At the r2SCAN level, GaIn5Zn2Sr2 (space group Amm2) shows a nearest-neighbor distance averaged over Ga atoms of 2.478 angstrom.